DFT results

| Formula | Space group | Functional | Magnetic moment [μB/formula unit] |
|---|---|---|---|
| monoclinic P2Te2O9 | Cc, monoclinic | HSE06 | 0.00 |